Simulation summary

At the PBEsol level, Ti₅Ni₈Ga₃ (space group Pm3̄m) shows a net magnetic moment μ of 0.00 μB/atom.

According to r²SCAN, UMnB₄ (space group Pbam) has a net magnetic moment μ of 0.00 μB/atom.

At the r²SCAN level, Sr2CuGa7 (space group P4mm) shows a net magnetic moment μ of 0.00 μB/atom.

At the r²SCAN level, MnCo₂GaN (space group P4/mmm) shows a net magnetic moment μ of 1.03 μB/atom.